Compound & Symmetry & Case & Theory & Remark & Result \\
\hline
Ag₂GeO₃ (silver metagermanate) & No. 36 & electron carriers & r2SCAN with spin–orbit coupling & The undoped crystal's own electrons and holes change the coefficient by 10 μV/K or more up to 10¹⁸ per cm³ at 300 K, up to 10¹⁹ at 600 K and up to 10¹⁹ at 900 K, and the second set's often at heavier doping and lower temperature too. Those values hang on the gap, and on giving electrons and holes the same relaxation time. r2SCAN usually makes a gap too narrow. HSE06 gives these bands a gap of 1.18 eV & (PF/τ)_max (300 K) 2.4 ×10¹⁰ W/(m K² s); (PF/τ)_max (600 K) 6.6 ×10¹⁰ W/(m K² s); (PF/τ)_max (900 K) 12 ×10¹⁰ W/(m K² s) \\
C₆H₄AgN₅ & No. 2 & electron carriers & r2SCAN with spin–orbit coupling & The electrons are so heavy that they may hop rather than move in bands, which the calculation assumes & (PF/τ)_max (300 K) 5.7 ×10¹⁰ W/(m K² s); (PF/τ)_max (600 K) 4.9 ×10¹⁰ W/(m K² s); (PF/τ)_max (900 K) 4.3 ×10¹⁰ W/(m K² s) \\
BiScO3 & R3c & electrons & HSE06 with spin–orbit coupling & - & (PF/τ)_max (300 K) 9.7 ×10¹⁰ W/(m K² s); (PF/τ)_max (600 K) 24 ×10¹⁰ W/(m K² s); (PF/τ)_max (900 K) 35 ×10¹⁰ W/(m K² s) \\
K2MgF4 & I4/mmm & electrons & HSE06 with spin–orbit coupling & - & (PF/τ)_max (300 K) 3.1 ×10¹⁰ W/(m K² s); (PF/τ)_max (600 K) 8.7 ×10¹⁰ W/(m K² s); (PF/τ)_max (900 K) 16 ×10¹⁰ W/(m K² s) \\
Ir₂Se₄Zn & No. 227 & electron carriers & r2SCAN with spin–orbit coupling & The undoped crystal's own electrons and holes change the coefficient by 10 μV/K or more up to 10¹⁹ per cm³ at 900 K, and the second set's often at heavier doping and lower temperature too. Those values hang on the gap, and on giving electrons and holes the same relaxation time. r2SCAN usually makes a gap too narrow. HSE06 gives these bands a gap of 1.59 eV & (PF/τ)_max (300 K) 15 ×10¹⁰ W/(m K² s); (PF/τ)_max (600 K) 51 ×10¹⁰ W/(m K² s); (PF/τ)_max (900 K) 90 ×10¹⁰ W/(m K² s) \\
AgSb(SO4)2 & R-3 & electrons & r2SCAN with spin–orbit coupling & - & (PF/τ)_max (300 K) 3.3 ×10¹⁰ W/(m K² s); (PF/τ)_max (600 K) 7.8 ×10¹⁰ W/(m K² s); (PF/τ)_max (900 K) 11 ×10¹⁰ W/(m K² s) \\
alpha-quartz beryllium fluoride & No. 152 & electron carriers & HSE06 with spin–orbit coupling & - & (PF/τ)_max (300 K) 3.4 ×10¹⁰ W/(m K² s); (PF/τ)_max (600 K) 9.5 ×10¹⁰ W/(m K² s); (PF/τ)_max (900 K) 17 ×10¹⁰ W/(m K² s) \\
O₅PdSe₂ & No. 15 & electron carriers & r2SCAN with spin–orbit coupling & The undoped crystal's own electrons and holes change the coefficient by 10 μV/K or more up to 10¹⁸ per cm³ at 900 K, and the second set's often at heavier doping and lower temperature too. Those values hang on the gap, and on giving electrons and holes the same relaxation time. r2SCAN usually makes a gap too narrow. HSE06 gives these bands a gap of 2.84 eV & (PF/τ)_max (300 K) 10 ×10¹⁰ W/(m K² s); (PF/τ)_max (600 K) 19 ×10¹⁰ W/(m K² s); (PF/τ)_max (900 K) 23 ×10¹⁰ W/(m K² s) \\
CdHg₂S₃ & No. 9 & electron carriers & HSE06 with spin–orbit coupling & - & (PF/τ)_max (300 K) 1.2 ×10¹⁰ W/(m K² s); (PF/τ)_max (600 K) 3.3 ×10¹⁰ W/(m K² s); (PF/τ)_max (900 K) 6.0 ×10¹⁰ W/(m K² s) \\
S₃SbY & No. 11 & electron carriers & HSE06 with spin–orbit coupling & - & (PF/τ)_max (300 K) 13 ×10¹⁰ W/(m K² s); (PF/τ)_max (600 K) 25 ×10¹⁰ W/(m K² s); (PF/τ)_max (900 K) 33 ×10¹⁰ W/(m K² s) \\
Al4CO4 & Cmc21 & holes & HSE06 with spin–orbit coupling & The holes are so heavy that they may hop rather than move in bands, which the calculation assumes & (PF/τ)_max (300 K) 14 ×10¹⁰ W/(m K² s); (PF/τ)_max (600 K) 13 ×10¹⁰ W/(m K² s); (PF/τ)_max (900 K) 13 ×10¹⁰ W/(m K² s) \\
chalcopyrite BeGeN₂ & - & electron carriers & r2SCAN with spin–orbit coupling & - & (PF/τ)_max (300 K) 7.7 ×10¹⁰ W/(m K² s); (PF/τ)_max (600 K) 24 ×10¹⁰ W/(m K² s); (PF/τ)_max (900 K) 47 ×10¹⁰ W/(m K² s) \\
AsGa₃S₃ & No. 8 & p-type carriers & HSE06 with spin–orbit coupling & - & (PF/τ)_max (300 K) 12 ×10¹⁰ W/(m K² s); (PF/τ)_max (600 K) 26 ×10¹⁰ W/(m K² s); (PF/τ)_max (900 K) 34 ×10¹⁰ W/(m K² s) \\
AsHgP & No. 160 & electron carriers & r2SCAN with spin–orbit coupling & The undoped crystal's own electrons and holes change the coefficient by 10 μV/K or more up to 10¹⁸ per cm³ at 600 K and up to 10¹⁹ at 900 K, and the second set's often at heavier doping and lower temperature too. Those values hang on the gap, and on giving electrons and holes the same relaxation time. r2SCAN usually makes a gap too narrow. HSE06 gives these bands a gap of 0.70 eV & maximum PF/τ at room temperature with a Seebeck coefficient of at least 100 μV/K in magnitude 19 ×10¹⁰ W/(m K² s) \\
HfTiO₄ (hafnium titanate) & No. 88 & p-type carriers & HSE06 with spin–orbit coupling & - & (PF/τ)_max (300 K) 15 ×10¹⁰ W/(m K² s); (PF/τ)_max (600 K) 37 ×10¹⁰ W/(m K² s); (PF/τ)_max (900 K) 46 ×10¹⁰ W/(m K² s) \\
Ba₄O₆Pd & No. 167 & electron carriers & r2SCAN with spin–orbit coupling & - & (PF/τ)_max (300 K) 19 ×10¹⁰ W/(m K² s); (PF/τ)_max (600 K) 20 ×10¹⁰ W/(m K² s); (PF/τ)_max (900 K) 18 ×10¹⁰ W/(m K² s) \\
Pb₂SiO₄ (lead orthosilicate) & No. 2 & electron carriers & HSE06 with spin–orbit coupling & - & (PF/τ)_max (300 K) 15 ×10¹⁰ W/(m K² s); (PF/τ)_max (600 K) 29 ×10¹⁰ W/(m K² s); (PF/τ)_max (900 K) 38 ×10¹⁰ W/(m K² s) \\
Ag2In2TeSe3 & C2 & holes & HSE06 with spin–orbit coupling & - & (PF/τ)_max (300 K) 5.7 ×10¹⁰ W/(m K² s); (PF/τ)_max (600 K) 19 ×10¹⁰ W/(m K² s); (PF/τ)_max (900 K) 34 ×10¹⁰ W/(m K² s) \\
CaMo₂O₈Sr & No. 119 & electron carriers & r2SCAN with spin–orbit coupling & - & (PF/τ)_max (300 K) 4.4 ×10¹⁰ W/(m K² s); (PF/τ)_max (600 K) 11 ×10¹⁰ W/(m K² s); (PF/τ)_max (900 K) 18 ×10¹⁰ W/(m K² s) \\
Ag₃SbSe₄ & No. 121 & p-type carriers & r2SCAN with spin–orbit coupling & The undoped crystal's own electrons and holes change the coefficient by 10 μV/K or more up to 10¹⁹ per cm³ at 300 K, up to 10²⁰ at 600 K and up to 10²⁰ at 900 K, and the second set's often at heavier doping and lower temperature too. Those values, of which some even have their sign reversed, hang on the gap, and on giving electrons and holes the same relaxation time. r2SCAN can close a real gap. HSE06 gives these bands a gap of 0.45 eV & (PF/τ)_max (300 K) 15 ×10¹⁰ W/(m K² s); (PF/τ)_max (600 K) 47 ×10¹⁰ W/(m K² s); (PF/τ)_max (900 K) 71 ×10¹⁰ W/(m K² s) \\
CuP₂ (copper diphosphide) & No. 14 & p-type carriers & HSE06 with spin–orbit coupling & - & maximum PF/τ at room temperature with a Seebeck coefficient of at least 100 μV/K in magnitude 25 ×10¹⁰ W/(m K² s) \\
BaF₈Mg₂Sr & No. 82 & electron carriers & r2SCAN with spin–orbit coupling & - & (PF/τ)_max (300 K) 3.1 ×10¹⁰ W/(m K² s); (PF/τ)_max (600 K) 8.5 ×10¹⁰ W/(m K² s); (PF/τ)_max (900 K) 15 ×10¹⁰ W/(m K² s) \\
rhombohedral bismuth selenide & - & electron carriers & HSE06 with spin–orbit coupling & - & (PF/τ)_max (300 K) 1.7 ×10¹⁰ W/(m K² s); (PF/τ)_max (600 K) 5.8 ×10¹⁰ W/(m K² s); (PF/τ)_max (900 K) 11 ×10¹⁰ W/(m K² s) \\
YbI₂ (ytterbium(II) iodide) & No. 164 & p-type carriers & r2SCAN with spin–orbit coupling & The undoped crystal's own electrons and holes change the coefficient by 10 μV/K or more up to 10¹⁹ per cm³ at 300 K, up to 10²¹ at 600 K and up to 10²¹ at 900 K, and the second set's often at heavier doping and lower temperature too. Those values, of which some even have their sign reversed, hang on the gap, and on giving electrons and holes the same relaxation time. r2SCAN usually makes a gap too narrow. HSE06 gives these bands a gap of 2.43 eV; The holes are so heavy that they may hop rather than move in bands, which the calculation assumes & (PF/τ)_max (300 K) 3.1 ×10¹⁰ W/(m K² s) \\
AgAuCl₄ (silver tetrachloroaurate) & No. 15 & electron carriers & r2SCAN with spin–orbit coupling & The undoped crystal's own electrons and holes change the coefficient by 10 μV/K or more up to 10¹⁸ per cm³ at 600 K and up to 10¹⁹ at 900 K, and the second set's often at heavier doping and lower temperature too. Those values hang on the gap, and on giving electrons and holes the same relaxation time. r2SCAN usually makes a gap too narrow. HSE06 gives these bands a gap of 1.83 eV & (PF/τ)_max (300 K) 5.5 ×10¹⁰ W/(m K² s); (PF/τ)_max (600 K) 11 ×10¹⁰ W/(m K² s); (PF/τ)_max (900 K) 14 ×10¹⁰ W/(m K² s) \\
Bi₂MgSe₄ & No. 166 & electron carriers & HSE06 with spin–orbit coupling & - & maximum PF/τ at 600 K with a Seebeck coefficient of at least 100 μV/K in magnitude 4.9 ×10¹⁰ W/(m K² s); maximum PF/τ at 900 K with a Seebeck coefficient of at least 100 μV/K in magnitude 8.0 ×10¹⁰ W/(m K² s) \\
AlNOZn & No. 26 & p-type carriers & r2SCAN with spin–orbit coupling & - & (PF/τ)_max (300 K) 15 ×10¹⁰ W/(m K² s); (PF/τ)_max (600 K) 35 ×10¹⁰ W/(m K² s); (PF/τ)_max (900 K) 49 ×10¹⁰ W/(m K² s) \\
Ag₂CdGeSe₂Te₂ & No. 5 & electron carriers & r2SCAN with spin–orbit coupling & The undoped crystal's own electrons and holes change the coefficient by 10 μV/K or more up to 10¹⁸ per cm³ at 600 K and up to 10¹⁹ at 900 K, and the second set's often at heavier doping and lower temperature too. Those values hang on the gap, and on giving electrons and holes the same relaxation time. r2SCAN usually makes a gap too narrow. HSE06 gives these bands a gap of 0.67 eV & maximum PF/τ at room temperature with a Seebeck coefficient of at least 100 μV/K in magnitude 0.96 ×10¹⁰ W/(m K² s); maximum PF/τ at 600 K with a Seebeck coefficient of at least 100 μV/K in magnitude 3.7 ×10¹⁰ W/(m K² s) \\
Ca₂In₂S₅ & No. 164 & electron carriers & r2SCAN with spin–orbit coupling & - & (PF/τ)_max (300 K) 2.1 ×10¹⁰ W/(m K² s); (PF/τ)_max (600 K) 5.5 ×10¹⁰ W/(m K² s); (PF/τ)_max (900 K) 8.7 ×10¹⁰ W/(m K² s) \\
elpasolite Cs₂F₆KY & - & electron carriers & HSE06 with spin–orbit coupling & - & (PF/τ)_max (300 K) 2.9 ×10¹⁰ W/(m K² s); (PF/τ)_max (600 K) 8.0 ×10¹⁰ W/(m K² s); (PF/τ)_max (900 K) 14 ×10¹⁰ W/(m K² s) \\
AlMgRhTi & No. 216 & electron carriers & r2SCAN with spin–orbit coupling & The undoped crystal's own electrons and holes change the coefficient by 10 μV/K or more up to 10¹⁸ per cm³ at 600 K and up to 10¹⁹ at 900 K, and the second set's often at heavier doping and lower temperature too. Those values, of which some even have their sign reversed, hang on the gap, and on giving electrons and holes the same relaxation time. HSE06 gives these bands a gap of 1.11 eV & (PF/τ)_max (300 K) 15 ×10¹⁰ W/(m K² s); (PF/τ)_max (600 K) 42 ×10¹⁰ W/(m K² s); (PF/τ)_max (900 K) 66 ×10¹⁰ W/(m K² s) \\
Cd₂SeTe & No. 156 & electron carriers & HSE06 with spin–orbit coupling & - & (PF/τ)_max (300 K) 1.3 ×10¹⁰ W/(m K² s); (PF/τ)_max (600 K) 3.6 ×10¹⁰ W/(m K² s); (PF/τ)_max (900 K) 6.5 ×10¹⁰ W/(m K² s) \\